| Crystal | Space group | Functional | Result |
|---|---|---|---|
| MgNi2O3 | P-3m1 | r2SCAN | mean-field critical temperature 384 K; θCW -247 K; maximum magnon velocity v_max 34 km s⁻¹; min. magnon speed 14 km s⁻¹ |
| HoNi2P2 | I4/mmm, No. 139 | r2SCAN | (ρλ)_max (worst transport axis) 17.5 ×10⁻¹⁶ Ω m² |
| Li4Ni(PO4)2 | P2_1/c, No. 14 | r²SCAN+U | crystal density 2.86 g cm⁻³; ΔE vs. competing phases 36 meV/atom |
| BaCu2 | P6/mmm | r²SCAN+rVV10 | ΔHf 0.03 eV atom⁻¹ |